Computed values

RbB6 in Pm-3m was studied in r2SCAN meta-GGA, where its volume of the conventional unit cell equals 77.42 Å³ and its number of atoms in the cell equals 7.
AlBNAs in #187 was studied in rVV10, where its volume of the conventional unit cell (4 atoms) equals 69.88 Å³.
Within r2SCAN+rVV10, Cu6ZnGe in #123 is found to have a unit cell volume of 95.76 Å³ and a number of formula units Z of 1.
LuTi2TaO8 in #119 was studied in PET-OMat-S+D3(BJ) (machine-learned potential), where its conventional cell volume equals 293.3 Å³ and its number of atoms in the cell equals 24.
InBO3 in #15 was studied in r2SCAN meta-GGA, where its unit cell volume (60 atoms) equals 603.0 Å³.
Ba5Pt2Ga2O5 in #129 was studied in r2SCAN meta-GGA, where its unit-cell volume equals 556.4 Å³ and its number of atoms in the cell equals 28.
LuNiGa2 in #63 was studied in r2SCAN meta-GGA, where its volume of the conventional unit cell equals 259.7 Å³, its number of formula units Z equals 4 and its volume per atom equals 16.23 Å³.
Cd5STe4 in #160 was studied in PET-OMat-S (machine-learned potential), where its unit cell volume (hexagonal axes) equals 1026 Å³ and its number of formula units Z equals 3.
ThSi in Pnma was studied in MS2, where its unit-cell volume equals 188.9 Å³ and its number of formula units Z equals 4.
Within revPBE, ZrTi3N4 in #221 is found to have a unit cell volume of 83.76 Å³ and a number of formula units Z of 1.
Within rev-vdW-DF2, TaGaSeCl4 in #5 is found to have a unit cell volume (Z = 2) of 368.3 Å³.
PdIn3 in #59 was studied in DFT (PBEsol), where its unit cell volume equals 172.2 Å³ and its number of formula units Z equals 2.